Simulation summary

Crystal  Space group  Method  Average Bader volume per Ce atom [Å3]  Average Bader volume per Ni atom [Å3]  Average Bader volume per Ge atom [Å3]
CeNi₂Ge₂  I4/mmm  r²SCAN  19.9  13.9  17.9